First-principles data

KSbS2 (P21/c) by DFT (PBEsol) => static permittivity that screens a point charge 8.8